crystal	symmetry	functional	remark	result
Tl2CdCl4	I4/mmm	DFT (PBEsol)	-	formation energy from the elements -1.01 eV per atom
SrH2 (strontium hydride)	R-3m	HSEsol	-	calculated energy gap 1.42 eV
HfTaC	P3m1	DFT (PBE)	doubtful: the cell is unstable against strain in DFT	second-order elastic constant C11 393.8 GPa; second-order elastic constant C12 95.86 GPa; second-order elastic constant C13 93.90 GPa; second-order elastic constant C33 388.8 GPa; second-order elastic constant C44 -0.92 GPa
Sc3NiC4	Immm	r2SCAN meta-GGA	-	formation energy from the elements -0.54 eV per atom